Simulation summary

Calculations on TaSe3 (10-1) [P2_1/m] grown on SrF2 (111) [Fm-3m] with r²SCAN+rVV10 (remark: this method failed a lab check: work of separation) yield an interface separation energy of 0.22 J/m^2.

With HSE, we obtain for a random alloy of Ga0.35Sc0.65TaO4 (P2/c) a calculated band gap with SOC of 5.39 eV, a calculated direct gap E_g^dir of 5.63 eV and a calculated band-gap bowing of 1.27 eV.

With r²SCAN, we obtain for Na2Li2ZnTeO6 (#5) a calculated band gap E_g of 3.25 eV.

With r²SCAN+rVV10, we obtain for BaMg2Cl6(0001) (#162) (atoms: as cut) an E_vac − E_VBM (semilocal DFT) of 4.10 eV and a surface electron affinity E_ea calculated with a semilocal XC functional of -2.14 eV.

With r²SCAN, we obtain for Na2CdInO4 (#10) a net magnetization of 0.12 T and a spin polarization P at the Fermi energy of -100 %.

With r²SCAN, we obtain for CaYNi2As2 (P-3m1) a resistivity–mean free path product along the worst axis of 807 ×10⁻¹⁶ Ω m².

Calculations on La3Y2ScO9 (#156) with GGA-PBEsol yield an average volume per atom of 14.2 Å³ per atom.

With HSE, we obtain for CuAu-ordered CuGaTe2 an average volume per atom of 27.6 Å³ per atom.

With HSE, we obtain for SnCd2Zn2Te5 (#160) a density ρ of 5.353 g/cm3, a mean nearest-neighbour distance of 2.764 Å, a unit-cell edge length a of 4.499 Å, a lattice parameter c of 59.05 Å and an average of the 4 shortest interatomic distances from the Sn site of 3.116 Å.

With r²SCAN+rVV10, we obtain for beta-Ag2CdI4 (#121) a ΔE_f of -0.44 eV per atom.

With r²SCAN, we obtain for olivine-type NaErGeO4 (at 600 K) a lattice thermal conductivity κ_L of an individual 100 nm crystallite along the a axis of 1.7 W/(m K), a b-axis lattice thermal conductivity of a single 100 nm grain of 2.5 W/(m K) and a lattice thermal conductivity along the c axis within a single 100 nm grain of 1.8 W/(m K).

Calculations on the point defect Mg_i in Mg5SeS4 (#139) (in the growth that favours it most) with r²SCAN with HSE06 band edges (remark: further charges may be stable) yield a defect formation energy ΔH_D,q (q = +2, E_F = E_V) of -1.85 eV.